* WCr<sub>3</sub>Sb<sub>8</sub> [P422, no. 89], biaxially strained by -3.6% in the (110) plane: DFT (r2SCAN) ε<sub>zz</sub> (z normal to the (110) plane) 2.467 %